Simulation summary

Crystal  Space group  System  Functional  Remark  Result
BiMnO(PO4)  P-1  -  r²SCAN+U  -  abs(C$_Q$) for Mn 26.7 MHz; highest NQR transition frequency for Mn 7.88 MHz; V$_{zz}$(P) -1.05 ×10²¹ V/m²; EFG asymmetry parameter η at the P site 0.84
Ti$_2$Au$_2$Ga  Cmmm, #65  -  r²SCAN  -  net magnetic moment μ 0.0 μB/atom
LaCuOTe  P4/nmm  -  HSEsol  -  enthalpy of formation -2.1 eV per atom
Sb$_4$Te$_3$  R$\bar{3}$m, #166  ε_[11$\bar{2}$0] = -3%, uniaxial  r²SCAN+D4  -  average volume per atom 32 A^3/atom
AgPdMoO$_5$  C2/c, #15  -  r²SCAN  -  resistivity × MFP, worst axis 997 ×10⁻¹⁶ Ω m²; transport spin polarization P$_t$ -100 %
CsRbZnI$_4$  P2$_1$/m, #11  -  r²SCAN+rVV10  -  energy above hull (E$_{hull}$) 0.0 meV atom⁻¹; E$_{coh}$ 2.64 eV per atom; ρ$_{calc}$ 4.33 g/cm3; formation energy with SOC -1.321 eV per atom
CaGa2S4  Fddd  at 600 K  r²SCAN  -  lattice thermal conductivity along the a axis within a single 100 nm grain 1.3 W/mK; phonon thermal conductivity in the b direction inside one 100 nm grain 1.1 W/mK; lattice contribution to the thermal conductivity along c within one grain of size 100 nm 0.69 W/mK
beta-PdCu  -  calculated at 600 K  r²SCAN  metallic, and in good metals electrons carry most of the heat; by r2SCAN, their part is 200 W/(m K) at 300 K; the lattice part leaves out scattering by electrons, so may be too high  phonon thermal conductivity (κ$_{ph}$) 3.1 W/mK; phonon thermal conductivity of the isotopically pure crystal 3.1 W/mK; lattice thermal conductivity at a grain size of 100 nm 2.9 W/mK; phonon thermal diffusivity D$_{ph}$ 1.0 mm²/s; ρc_v 3.09 MJ/(m³ K); heat-capacity-weighted anharmonic phonon linewidth as a percentage of frequency 7.4
BeHgZn3Te5  Imm2  (100) slab, 4.3 Å film  HSE  -  theoretical minimum vertical band gap 2.511 eV
RhSi$_4$  P3$_1$21, #152  -  r²SCAN  -  average partial charge on rhodium by Bader partitioning -1.32 e; average partial charge on silicon by Bader partitioning 0.33 e
Sc2Ru5GaSi2  P4/mbm  dilute As solute  r²SCAN  it replaces Ga  ΔH$_{sol}$ at saturation 0.91 eV; volume change ΔV -0.5 Å³ per solute atom
SrTe(100)/Sr$_4$P$_2$O(001) heterostructure  -  -  r²SCAN+rVV10 with HSE06 band edges  -  hole barrier from the film into the substrate 0.0168 eV; electron barrier from the substrate into the film 0.309 eV